DFT results

BaY in P-3m1 / PET-OMat-S (machine-learned potential) / volume of the conventional unit cell (4 atoms) 173.4 Å³
Al1 Pt2 Sb1 Zr2 in I-42d / r2SCAN+rVV10 / unit cell volume (24 atoms) 495.9 Å³
Mo2 O11 P2 in C2/m / r2SCAN+U / unit cell volume (30 atoms) 393.3 Å³ / volume per atom 13.11 Å³
aluminum chloride oxide in Pmmn / r2SCAN+rVV10 / unit cell volume (Z = 2) 87.81 Å³
Ac1 Ni2 Sn2 in Fddd / r2SCAN meta-GGA / unit cell volume (Z = 8) 880.4 Å³ / volume per atom 22.01 Å³
Ca1 F6 Lu1 Na1 in P3 / r2SCAN meta-GGA / unit cell volume 106.6 Å³ / number of atoms in the cell 9 / volume per atom 11.85 Å³
F8 Na1 O4 Rb4 V1 W1 in Cm / r2SCAN+rVV10 / volume of the unit cell (38 atoms) 615.2 Å³
NbCoGe in F-43m / SevenNet-0 (machine-learned potential) / unit cell volume 192.3 Å³ / number of atoms in the cell 12
gallium(III) arsenate in I4_1/amd / DFT (PBEsol) / cell volume V (24 atoms) 250.6 Å³
GdPd2In in Fm-3m / DFT (PBEsol) / cell volume 304.8 Å³ / number of atoms in the cell 16
Al4 As1 Sb3 in I-42m / HSE06 hybrid DFT / volume of the conventional unit cell 441.6 Å³ / number of formula units Z 2
Ca1 Fe2 Si2 in I4/mmm / HSE06 hybrid DFT (remark: doubtful) / unit-cell volume 155.8 Å³ / number of formula units Z 2
titanium(IV) oxide in P6_222 / r2SCAN meta-GGA / cell volume V (9 atoms) 177.2 Å³ / volume per atom 19.69 Å³
Au5Ge in Cmmm / r2SCAN meta-GGA / unit cell volume 214.9 Å³ / number of atoms in the cell 12
Ag1 Cu1 Si1 Te4 Zn1 in I-4 / rSCAN / volume of the unit cell (Z = 2) 451.6 Å³
Mo1 O40 Ta7 Te1 V7 in Cm / r2SCANh / unit cell volume 1819 Å³ / number of atoms in the cell 112